According to r2SCAN, Nb<sub>2</sub>Ni<sub>2</sub>Ir [P4/mbm, #127] has a C<sub>11</sub> of 422 GPa, a C<sub>12</sub> of 168 GPa, a C<sub>13</sub> of 185 GPa, a C<sub>33</sub> of 360 GPa, a C<sub>44</sub> of 117 GPa and a C<sub>66</sub> of 138 GPa.
According to r2SCAN+rVV10, C<sub>28</sub>H<sub>20</sub>Fe<sub>2</sub>N<sub>4</sub>O<sub>20</sub>Sr [P-1, #2] has a C<sub>11</sub> of 31.4 GPa, a C<sub>12</sub> of 19.8 GPa, a C<sub>13</sub> of 15.7 GPa, a C<sub>22</sub> of 38.9 GPa, a C<sub>23</sub> of 21.6 GPa and a C<sub>33</sub> of 57.6 GPa.
At the r2SCAN level, LaCuTa2O7Cl [P4/mmm] shows a C<sub>11</sub> of 290 GPa, a C<sub>12</sub> of 42.8 GPa, a C<sub>13</sub> of 131 GPa, a C<sub>33</sub> of 324 GPa, a C<sub>44</sub> of 36.0 GPa and a C<sub>66</sub> of 56.3 GPa.
At the r2SCAN level, Hf<sub>4</sub>MnRu<sub>3</sub> [Pmmm, #47] shows a C<sub>11</sub> of 395 GPa, a C<sub>12</sub> of 106 GPa, a C<sub>13</sub> of 104 GPa, a C<sub>22</sub> of 321 GPa, a C<sub>23</sub> of 161 GPa and a C<sub>33</sub> of 327 GPa.
At the r2SCAN level, Pd<sub>2</sub>AgSb<sub>2</sub> [C2/m, #12] shows a C<sub>44</sub> of 18.0 GPa, a C<sub>55</sub> of 25.3 GPa, a C<sub>66</sub> of 30.5 GPa, a C<sub>15</sub> of 10.8 GPa, a C<sub>25</sub> of -5.1 GPa and a C<sub>35</sub> of 0.8 GPa.
At the r2SCAN level, Ca4Ag3Sn [R-3m] shows a C<sub>11</sub> of 76.9 GPa, a C<sub>12</sub> of 27.9 GPa, a C<sub>13</sub> of 20.9 GPa, a C<sub>33</sub> of 74.9 GPa, a C<sub>44</sub> of 21.2 GPa and a C<sub>14</sub> of -6.5 GPa.
At the r2SCAN+rVV10 level, LaAgTe<sub>2</sub> [P2/m, #10] shows a C<sub>46</sub> of 2.8 GPa.
At the r2SCAN level, Ba<sub>2</sub>Sr<sub>6</sub>RhPd [Fm-3m, #225] shows a C<sub>11</sub> of 34.3 GPa, a C<sub>12</sub> of 10.9 GPa and a C<sub>44</sub> of 10.3 GPa.